Q: What does r2SCAN meta-GGA give for Fe3C (R-3c)?
A: The total spin moment per formula unit is 6.69 μB.

Task: estimate the r2SCAN+rVV10 result for rhombohedral MgGe2P2Cl2 (R-3m).
Answer: total magnetic moment 0.00 μB/formula unit